{"formula": "PdReCl6", "sg": "No. 2", "xc": "r2SCAN+rVV10", "magnetic moment per formula unit [μB]": 0.00}
{"formula": "Y2Co5Ga2", "sg": "No. 166", "xc": "r2SCAN", "total magnetization [μB per formula unit]": 2.6}
{"formula": "MgMn3Ni4", "sg": "Im-3m", "xc": "r2SCAN", "total magnetic moment per formula unit [μB]": 14.6}
{"formula": "Pd5CuAu3In", "sg": "No. 12", "xc": "r2SCAN", "magnetic moment per formula unit [μB]": 0.00}
{"formula": "C10H8Br2F2Sb2Ni", "sg": "No. 2", "xc": "r2SCAN+rVV10", "remark": "another spin order may be lower", "magnetic moment per formula unit [μB]": 2.0}
{"formula": "MnNi2P", "sg": "No. 123", "xc": "r2SCAN", "total spin moment [μB/formula unit]": 0.00}
{"formula": "Na2NiVF7", "sg": "No. 74", "xc": "HSE06", "total spin moment per formula unit [μB]": 0.00}
{"formula": "Rb2CrPu3O12", "sg": "No. 12", "xc": "r2SCAN+U", "magnetic moment per formula unit [μB]": 8.00}
{"formula": "V8InC4", "sg": "No. 12", "xc": "r2SCAN", "total magnetization [μB per formula unit]": 0.00}
{"formula": "BaPt2Sn2", "sg": "No. 11", "xc": "r2SCAN", "net magnetic moment per f.u. [Bohr magnetons]": 0.00}
{"formula": "Ho2GeBr2", "sg": "No. 166", "xc": "HSE06+D3", "remark": "4f moments left out", "total spin moment [μB/formula unit]": 0.00}
{"formula": "LaPtO3", "sg": "No. 14", "xc": "r2SCAN", "total spin moment [μB/formula unit]": 0.00}